formula & symmetry & functional & remark & result \\
\hline
CoGaSb2 & Pm, monoclinic & r²SCAN+rVV10 & - & unit cell volume 1814 Å³; number of formula units Z 20 \\
MoPt & Pmma, orthorhombic & LAK & - & volume of the conventional unit cell (4 atoms) 62.59 Å³; volume per atom 15.65 Å³ \\
TiMoCN & R-3m, rhombohedral & r²SCAN & - & volume of the conventional unit cell (hexagonal axes, 24 atoms) 239.8 Å³; volume per atom 9.992 Å³ \\
Rb5N2I4 & P2/m, monoclinic & r²SCAN+rVV10 & - & unit cell volume 419.2 Å³; number of atoms in the cell 11 \\
FeVO4 & C2/m, monoclinic & r²SCAN+U & - & unit-cell volume (24 atoms) 279.8 Å³; volume per atom 11.66 Å³ \\
K2Ni4CuSn3 & I4/mmm & r²SCAN+rVV10 & - & volume of the unit cell 454.6 Å³; number of atoms in the cell 20 \\
Ta2MnFeRu4 & I4/mmm & r²SCAN & - & unit cell volume 233.8 Å³; number of formula units Z 2 \\
K2NaNiF6 & I4/mmm, tetragonal & r²SCAN+U & - & unit cell volume 271.4 Å³; number of atoms in the cell 20 \\
HfZrTa2Sn2 & I4mm, tetragonal & r²SCAN & - & cell volume 251.6 Å³; number of formula units Z 2; volume per atom 20.97 Å³ \\
Hf2VPt & Fm-3m, cubic & rMS-RPBEl & - & conventional cell volume 281.6 Å³; number of atoms in the cell 16; volume per atom 17.60 Å³ \\
LaRh2AsP & I4mm, tetragonal & SCAN & - & unit cell volume 183.0 Å³; number of formula units Z 2 \\
W5Ru3 & Pm, monoclinic & GGA-PBEsol & - & unit cell volume 120.4 Å³; number of formula units Z 1 \\
Hf2PtS3Se3 & Cm, monoclinic & HSE06+D3 & - & volume of the conventional unit cell 405.4 Å³; number of formula units Z 2 \\
W6Mo & R-3 & EAM (force field) & - & cell volume V (hexagonal axes, 21 atoms) 333.1 Å³ \\
Pt4Ni5 & I4/mmm, tetragonal & GGA-PBEsol & - & cell volume V 226.3 Å³; number of formula units Z 2 \\
Pt2PdTeSe5 & Cm, monoclinic & r²SCAN+D3(BJ) & - & unit cell volume (Z = 2) 379.0 Å³; volume per atom 21.06 Å³ \\
SnSi3O8 & P2/m, monoclinic & SevenNet-0 (machine-learned potential) & - & cell volume 109.4 Å³; number of atoms in the cell 12 \\
Ga2AlAs3 & I-4m2 & GFN1-xTB (tight binding) & - & cell volume V 278.6 Å³; number of atoms in the cell 12 \\
LaRhIrSnGe & P4/nmm, tetragonal & r²SCAN & - & unit cell volume (10 atoms) 201.0 Å³ \\
HgFeF5 & Immm, orthorhombic & r²SCAN+U & - & volume of the conventional unit cell (14 atoms) 212.1 Å³; volume per atom 15.15 Å³ \\
Sc3AlC & Cmmm, orthorhombic & MACE-MPA-0 (machine-learned potential) & - & unit cell volume (Z = 4) 363.5 Å³ \\
Mg2CuI6 & C2/m, monoclinic & rVV10 & - & volume of the conventional unit cell (Z = 2) 595.8 Å³; volume per atom 33.10 Å³ \\
cubic perovskite AgZnF3 & - & r²SCAN & - & unit-cell volume (5 atoms) 63.25 Å³ \\
(NO)(SO3Cl) & P21/c, monoclinic & r²SCAN+D4 & - & unit-cell volume 439.6 Å³; number of formula units Z 4 \\
LiTi2O4 & C2/m, monoclinic & r²SCAN+U & - & volume of the unit cell (Z = 4) 302.1 Å³ \\
hexagonal NbB2 & - & r²SCAN+rVV10 & - & cell volume 27.63 Å³; number of formula units Z 1 \\
TlBa2RuO6 & C2/m, monoclinic & r²SCAN & - & conventional cell volume (Z = 2) 290.2 Å³; volume per atom 14.51 Å³ \\
Zr5SiN8 & F-43m, cubic & GGA-PBEsol & - & volume of the unit cell (56 atoms) 701.8 Å³; volume per atom 12.53 Å³ \\
AlInGa2Zn2O8 & C2/m, monoclinic & GGA-PBEsol & - & unit cell volume 300.9 Å³; number of formula units Z 2 \\
Pb2O3 & R-3, rhombohedral & vdW-DF-C09 & doubtful: it relaxed to a cell whose proportions differ from the given one's by over 8% & unit cell volume (hexagonal axes) 498.0 Å³; number of atoms in the cell 30; volume per atom 16.60 Å³ \\
V4BeSiSb2 & I4/mcm, tetragonal & r²SCAN & - & cell volume (Z = 4) 498.9 Å³ \\
Cs2AsCl5 & I4mm & PET-MAD-S 1.6 (machine-learned potential) & - & volume of the conventional unit cell (16 atoms) 554.0 Å³ \\